Computed values

When W (Im-3m) is measured, the density is 19.1 g/cm³ (288 to 293 K) and the cohesive energy is 8.8 eV per atom (heat of atomization). According to DFT-r2SCAN, W (Im-3m) has a mass density of 19.19 g cm⁻³, an energy above the lowest-energy combination of other phases of -1 meV atom⁻¹, an E_coh of 7.97 eV per atom and a density of states at the Fermi level of 0.38 per eV per atom. According to r2SCAN's bands fitted to HSE06's (with spin-orbit coupling), monoclinic Se5S (C2, no. 5) (temperature: 600, bands: hse06, carriers: holes, doping: 19) has an Eg used (HSE06+SOC) of 1.87 eV. At the r2SCAN with spin–orbit coupling level, electrons in Ag3In(PO4)2 (C2/m) shows a Seebeck coefficient at 300 K and a carrier concentration of 1e+18 cm⁻³ of -388 μV K⁻¹, a Seebeck coefficient at 300 K and a carrier concentration of 1e+19 cm⁻³ of -199 μV K⁻¹ and a Seebeck coefficient at 300 K and a carrier concentration of 1e+20 cm⁻³ of -61 μV K⁻¹. At the r2SCAN shifted to the HSE06 gap level, orthorhombic Ho(SO4)F (Pnma, no. 62) shows an index of refraction for a-polarized light (589 nm) of 1.65, a b-axis refractive index at 589 nm of 1.62 and a c-axis refractive index at 589 nm of 1.65. At the DFT-r2SCAN level, rhombohedral BiMg2AlO6 (R3, no. 146) (remark: signs depend on the cell's orientation) shows an e11 component of the piezoelectric stress tensor of 0.08 C/m2, an e14 component of the piezoelectric stress tensor of 0.00 C/m2, an e15 component of the piezoelectric stress tensor of -0.25 C/m2, an e22 component of the piezoelectric stress tensor of -0.10 C/m2, an e31 component of the piezoelectric stress tensor of 0.23 C/m2 and an e33 component of the piezoelectric stress tensor of -0.16 C/m2. At the DFT-HSE06 level, monoclinic K2TlInCl4 (P2/m, no. 10) shows a computed lowest direct bandgap of 3.97 eV, a computed band gap with SOC of 3.80 eV and a computed smallest direct gap including spin–orbit coupling (SOC) of 3.85 eV. According to DFT-r2SCAN, tetragonal Gd2VO4(PO4) (I-4m2, no. 119) has an energy above the hull (EAH) of 6 meV atom⁻¹, an E_coh of 6.48 eV per atom and a mass density of 5.53 g cm⁻³. According to r2SCAN with spin–orbit coupling, hole transport in monoclinic ScNbS4 (C2/m, no. 12) (remark: The undoped crystal's own electrons and holes change the coefficient by 10 μV/K or more up to 10²⁰ per cm³ at 300 K, up to 10²⁰ at 600 K and up to 10²⁰ at 900 K, and the second set's often at heavier doping and lower temperature too. Those values, of which some even have their sign reversed, hang on the gap, and on giving electrons and holes the same relaxation time. r2SCAN usually makes a gap too narrow. HSE06 gives these bands a gap of 0.32 eV) has a maximum PF/τ at 300 K of 10 ×10¹⁰ W/(m K² s), a maximum PF/τ at 600 K of 31 ×10¹⁰ W/(m K² s) and a maximum PF/τ at 900 K of 53 ×10¹⁰ W/(m K² s).